Simulation summary

[SevenNet-l3i5 (machine-learned potential)] FeNi in R-3m: cell volume V (hexagonal axes) = 67.54 Å³, number of formula units Z = 3
[DFT-PBEsol] AlGaN2 in P3m1: cell volume V = 43.68 Å³, number of atoms in the cell = 4, volume per atom = 10.92 Å³